r2SCAN meta-GGA predicts that Na2PbO3 (space group C2/m) has an effective mass of holes at 9° to the a-axis of 3.9 mₑ, a hole effective mass along the b axis of 6.3 mₑ and a hole effective mass at 9° from the normal to the ab plane of 12 mₑ. r2SCAN meta-GGA predicts that MgPtTeO₆ (space group P3̄1c, No. 163) has a m_h* (ab plane) of 3.5 mₑ and a m*_h,∥c of 3.0 mₑ. r2SCAN+U predicts that Sr₃ZrV₂O₉ (space group C2, No. 5) has a m*_h,∥c of 3.1 mₑ, a hole effective mass along the b axis of 3.4 mₑ and a m_h* normal to the bc plane of 5.2 mₑ. r2SCAN+U+rVV10 predicts that RbCrVI₆ (space group P312, No. 149) has a m_h* (ab plane) of 18 mₑ and a m*_h,∥c of 9.5 mₑ. r2SCAN+rVV10 gives Rb₄Zr₆CCl₁₈ (space group C2/m, No. 12) a valence-band hole effective mass at an angle of 7° to c of 9.2 mₑ, a hole effective mass at 7° from the a* axis of 24 mₑ and a hole effective mass along the b axis of 39 mₑ. r2SCAN meta-GGA gives KCdBe2F8 (space group C2/m) a hole effective mass along the b axis of 1.3 mₑ, an effective mass of holes along c* of 5.0 mₑ and an effective hole mass parallel to a of 41 mₑ. r2SCAN meta-GGA gives FrCaAsO₄ (space group P2₁/m, No. 11) a hole effective mass along the b axis of 2.6 mₑ and an effective hole mass parallel to a of 19 mₑ. r2SCAN+U predicts that ZnIn₂VO₆ (space group P1, No. 1) has a hole eff. mass (26° from [110]) of 3.1 mₑ, a hole eff. mass (19° from [101]) of 8.8 mₑ and a hole eff. mass (18° from [11̄1̄]) of 11 mₑ. r2SCAN+rVV10 gives FrK₄Br₅ (space group Immm, No. 71) a hole effective mass along the b axis of 0.34 mₑ and an effective hole mass parallel to a of 32 mₑ. r2SCAN+rVV10 gives K₃GeTe₃ (space group C2/c, No. 15) a hole effective mass along the b axis of 2.5 mₑ, a hole effective mass at 25° from the normal to the ab plane of 2.5 mₑ and a hole eff. mass (5° from [101̄]) of 4.0 mₑ. r2SCAN meta-GGA predicts that LiCoS₂ (space group P3̄m1, No. 164) has a m_h* (ab plane) of 1.3 mₑ and a m*_h,∥c of 2.2 mₑ. r2SCAN+rVV10 gives KIn₃Cl₆ (space group P2₁/c, No. 14) a hole effective mass at 2° from the a* axis of 3.8 mₑ and a hole effective mass perpendicular to that direction of 2.7 mₑ.